* TiSrF$_{5}$ (space group C2/c), at p = 4.5 GPa: r²SCAN+D3(BJ) largest on-site spin moment 0.743 μB
* OsK$_{2}$CsO$_{4}$ (100) surface (space group I-4m2), 16.0 Å slab: HSE06 largest on-site spin moment 0.425 μB